DFT results

orthorhombic W2Ir5Pd [Amm2] by r²SCAN -> imaginary part of the dielectric constant due to interband transitions at 3 eV 34, imaginary part of the dielectric constant due to interband transitions at 5 eV 13
cubic V3RhN [Pm-3m] by r²SCAN -> imaginary part of the dielectric constant due to interband transitions at 0.5 eV 57, imaginary part of the dielectric constant due to interband transitions at 0.75 eV 57, imaginary part of the dielectric constant due to interband transitions at 1 eV 54, imaginary part of the dielectric constant due to interband transitions at 1.25 eV 41, imaginary part of the dielectric constant due to interband transitions at 1.5 eV 36, imaginary part of the dielectric constant due to interband transitions at 2 eV 27
cubic Ca2Au6Si [Fm-3m] by r²SCAN -> imaginary part of the dielectric constant due to interband transitions at 0.5 eV 66, imaginary part of the dielectric constant due to interband transitions at 0.75 eV 43, imaginary part of the dielectric constant due to interband transitions at 1 eV 38, imaginary part of the dielectric constant due to interband transitions at 1.25 eV 17, imaginary part of the dielectric constant due to interband transitions at 1.5 eV 12, imaginary part of the dielectric constant due to interband transitions at 2 eV 14
hexagonal LaPtCu4 [P-6m2] by r²SCAN -> imaginary part of the dielectric constant due to interband transitions at 0.5 eV 128, imaginary part of the dielectric constant due to interband transitions at 0.75 eV 92, imaginary part of the dielectric constant due to interband transitions at 1 eV 41, imaginary part of the dielectric constant due to interband transitions at 1.25 eV 21, imaginary part of the dielectric constant due to interband transitions at 1.5 eV 16, imaginary part of the dielectric constant due to interband transitions at 2 eV 13